DFT results

InAl4NSb4 (I-4), at 1 GPa; PET-OMat-S (machine-learned potential); bulk elastic modulus 65 GPa